First-principles data

r²SCAN predicts that La$_{2}$Al$_{3}$Sn$_{3}$ (Pmmm) has a formation energy of -0.42 eV per atom.
r²SCAN predicts that magnesiotaaffeite-2N'2S (Mg$_{3}$BeAl$_{8}$O$_{16}$) has a formation energy of -3.25 eV per atom.
r2SCAN-L gives CGe$_{2}$Si$_{2}$ (R3m) (remark: doubtful: it includes the strain energy of another functional's geometry) a formation energy of 0.41 eV per atom.
r²SCAN gives SrPdIn3 (I4mm) a formation energy of -0.59 eV per atom.
GGA-PBEsol predicts that ScPt2Ge (Cmcm) has a formation energy of -1.01 eV per atom.
r2SCAN+rVV10 predicts that C$_{17}$H$_{14}$O$_{6}$ (P$\bar{1}$) has a formation energy of -0.29 eV per atom.
vdW-DF-cx gives NaInSe$_{2}$ (R$\bar{3}$m) a formation energy of -0.82 eV per atom.
rVV10 predicts that MgCu$_{4}$Al (F$\bar{4}$3m) has a formation energy of -0.12 eV per atom.
r²SCAN gives In$_{4}$Hf$_{3}$PbTe$_{4}$ (Pm) (remark: doubtful: it includes the strain energy of another functional's geometry) a formation energy of -0.04 eV per atom.
r2SCAN+rVV10 predicts that Sr$_{2}$Bi$_{2}$S$_{5}$ (P$\bar{3}$m1) has a formation energy of -1.31 eV per atom.
WC gives Ti$_{2}$Rh$_{2}$Co$_{2}$ZnAl (Imma) (remark: doubtful: it includes the strain energy of another functional's geometry) a formation energy of -0.71 eV per atom.
r²SCAN gives AgIn5Se8 (P-42m) a formation energy of -0.65 eV per atom.